DFT results

Within r2SCAN with HSE06 band edges, Bi_Lu in Bi3 Lu1 O6 (R-3, #148) (Wyckoff site 3a, x = 0, y = 0, z = 0) (remark: further charges may be stable) is found to have a (2+/0) defect level above the top of the valence band of 1.29 eV and a (2+/0) defect level below the bottom of the conduction band of 2.17 eV. La_Sr in In1 La1 O4 Sr1 (Pca2_1, #29) was studied in r2SCAN with HSE06 band edges, where its (+/-) defect level above the top of the valence band equals 4.12 eV and its (+/-) defect level below the bottom of the conduction band equals 0.19 eV. Bi_Tb in Bi2 Br1 O4 Tb1 (P4/mmm, #123) was studied in r2SCAN with HSE06 band edges (remark: further charges may be stable; 4f levels left out), where its (2+/+) defect level above the top of the valence band equals 0.52 eV, its (2+/+) defect level below the bottom of the conduction band equals 1.75 eV, its (+/0) defect level above the top of the valence band equals 0.60 eV and its donor ionization energy (+/0) equals 1.68 eV. Sb_Ge in clinopyroxene CaMgGe2O6 was studied in r2SCAN with HSE06 band edges, where its (+/0) defect level above the top of the valence band equals 3.48 eV, its donor ionization energy (+/0) equals 1.69 eV, its acceptor ionization energy (0/-) equals 3.82 eV and its (0/-) defect level below the bottom of the conduction band equals 1.35 eV. Within r2SCAN+rVV10 with HSE06 band edges, Cl_O in CaHAsO4·H2O (Pbcn, #60) (8d site (0.11, 0.01, 0.66)) is found to have a (+/-) defect level above the top of the valence band of 3.88 eV and a (+/-) defect level below the bottom of the conduction band of 2.39 eV. Within DFT-HSE06, H_i in Ag2 Hg1 S1 Sn1 Te3 (Cm, #8) is found to have a (+/0) defect level above the top of the valence band of 0.55 eV and a donor ionization energy (+/0) of 0.00 eV. F_Te in Ba2 Ga1 Te5 Y1 (Cmc2_1, #36) (Wyckoff site 4a, x = 0, y = 0.35, z = 0.68) was studied in r2SCAN+rVV10 with HSE06 band edges, where its (+/0) defect level above the top of the valence band equals 1.06 eV and its donor ionization energy (+/0) equals 0.02 eV. Within r2SCAN with HSE06 band edges, Va_Si in scheelite-type zirconium(IV) silicate (remark: further charges may be stable) is found to have a (-/4-) defect level above the top of the valence band of 2.36 eV and a (-/4-) defect level below the bottom of the conduction band of 3.62 eV. H_i in Bi4 P6 Se18 (P-1, #2) was studied in DD-RSH-CAM, where its (+/-) defect level above the top of the valence band equals 1.57 eV and its (+/-) defect level below the bottom of the conduction band equals 0.58 eV. Within r2SCAN+rVV10 with HSE06 band edges, Zr on Dy's site in TlDySe2 (R-3m) (remark: 4f levels left out) is found to have a (+/0) defect level above the top of the valence band of 0.99 eV and a donor ionization energy (+/0) of 0.71 eV. As_O in hafnium zirconate (P2_1, #4) (Wyckoff site 2a, x = 0.43, y = 0.14, z = 0.37) was studied in DFT-HSE06 (remark: further charges may be stable), where its (3+/+) defect level above the top of the valence band equals 2.58 eV, its (3+/+) defect level below the bottom of the conduction band equals 3.15 eV, its (+/0) defect level above the top of the valence band equals 3.29 eV, its donor ionization energy (+/0) equals 2.44 eV, its acceptor ionization energy (0/-) equals 3.32 eV and its (0/-) defect level below the bottom of the conduction band equals 2.42 eV. Va_O in B6 F2 Li2 O9 (Cc, #9) (Wyckoff site 4a, x = 0.25, y = 0.31, z = 0.57) was studied in DFT-HSE06, where its (2+/0) defect level above the top of the valence band equals 3.63 eV and its (2+/0) defect level below the bottom of the conduction band equals 4.48 eV. Al_Zn in Mg1 O4 Zn3 (Pmn2_1, #31) (Wyckoff site 2a, x = 0, y = 0.83, z = 0.5) was studied in DD-RSH-CAM, where its (+/0) defect level above the top of the valence band equals 4.83 eV and its donor ionization energy (+/0) equals 0.06 eV. Va_Mg in Ag1 Ga1 Mg2 S4 (I-42m, #121) was studied in DFT-HSE06 (remark: further charges may be stable), where its (-/2-) defect level above the top of the valence band equals 1.24 eV and its (-/2-) defect level below the bottom of the conduction band equals 2.03 eV. Within DD-RSH-CAM, Va_O in O12 Se1 Y6 (R-3, #148) (18f (0.04, 0.18, 0.89)) (remark: further charges may be stable) is found to have a (2+/0) defect level above the top of the valence band of 2.99 eV and a (2+/0) defect level below the bottom of the conduction band of 2.44 eV. Within DD-RSH-CAM, H_i in Ag1 Ca1 Sb1 (Pnma, #62) is found to have an acceptor ionization energy (0/-) of 0.00 eV and a (0/-) defect level below the bottom of the conduction band of 0.42 eV. Within DFT-HSE06, Se vacancy in Zn3Te2Se (Cc) is found to have a (2+/0) defect level above the top of the valence band of 0.95 eV, a (2+/0) defect level below the bottom of the conduction band of 1.28 eV, a (0/2-) defect level above the top of the valence band of 1.71 eV and a (0/2-) defect level below the bottom of the conduction band of 0.52 eV. Va_O in Au2 Ba1 O8 Sr4 (I4/mmm, #139) was studied in DD-RSH-CAM (remark: further charges may be stable), where its (2+/+) defect level above the top of the valence band equals 0.82 eV, its (2+/+) defect level below the bottom of the conduction band equals 3.58 eV, its (+/0) defect level above the top of the valence band equals 2.36 eV and its donor ionization energy (+/0) equals 2.04 eV. Cr_Ga in monoclinic monocalcium gallate was studied in DFT-HSE06, where its acceptor ionization energy (0/-) equals 4.57 eV and its (0/-) defect level below the bottom of the conduction band equals 0.32 eV. Va_N in B1 Ca1 N3 Sr2 (P4/mmm, #123) (Wyckoff site 1a, x = 0, y = 0, z = 0) was studied in r2SCAN with HSE06 band edges (remark: further charges may be stable), where its (3+/2+) defect level above the top of the valence band equals 0.36 eV, its (3+/2+) defect level below the bottom of the conduction band equals 1.34 eV, its (2+/+) defect level above the top of the valence band equals 1.32 eV, its (2+/+) defect level below the bottom of the conduction band equals 0.38 eV, its (+/0) defect level above the top of the valence band equals 1.70 eV and its donor ionization energy (+/0) equals 0.00 eV. Within r2SCAN+rVV10 with HSE06 band edges, F on Se's site in As2Se2S (C2/m) (site 4i at 0.48 0 0.72) is found to have a (+/-) defect level above the top of the valence band of 0.61 eV and a (+/-) defect level below the bottom of the conduction band of 0.50 eV. Cu_Mg in Al1 Cu1 Mg2 Se4 (I-42m, #121) was studied in r2SCAN with HSE06 band edges (remark: further charges may be stable), where its acceptor ionization energy (0/-) equals 1.16 eV and its (0/-) defect level below the bottom of the conduction band equals 1.56 eV. F_O in zinc monoxide was studied in DD-RSH-CAM (remark: further charges may be stable), where its (+/0) defect level above the top of the valence band equals 3.89 eV and its donor ionization energy (+/0) equals 0.03 eV. Within r2SCAN with HSE06 band edges, Mg_La in strontium lanthanum gallate (I4mm, #107) (remark: further charges may be stable) is found to have an acceptor ionization energy (0/-) of 1.58 eV and a (0/-) defect level below the bottom of the conduction band of 3.20 eV.